Simulation summary

compound; space group; case; functional; remark; cleavage energy Ecl [J/m^2]
C3NH5Br; P-1; sheet, 2 layers; LDA; -; 0.29
monoclinic AsGeSe; C2/m; two-dimensional (2D) nanosheet, 1 layer; HSE06+D3; -; 0.24
orthorhombic HfSe5; Cmcm; two-dimensional (2D) nanosheet, 1 layer; BEEF-vdW; -; 0.18
orthorhombic Br6CaTh; Pmma; two-dimensional (2D) nanosheet, 1 layer; rVV10; doubtful: a label or description may not fit the structure that was computed; 0.29
Ge2SeTe; Pmc21; sheet, 2 layers; r2SCAN+rVV10; -; 0.52
trigonal PdSSe; P3m1; two-dimensional (2D) nanosheet, 3 layers; r2SCAN+D3(BJ); -; 0.65
InGaSSe; P3m1; sheet, 1 layer; r2SCAN+D3(BJ); -; 0.26
InAlS3; C2/m; sheet, 2 layers; MACE-MPA-0+D3(BJ) (machine-learned potential); -; 0.31
rhombohedral BrH2Lu; R-3m; two-dimensional (2D) nanosheet, 2 layers; BEEF-vdW; -; 0.19
orthorhombic ordered ScSBr0.5I0.5; Pmm2; two-dimensional (2D) nanosheet, 1 layer; rVV10; -; 0.28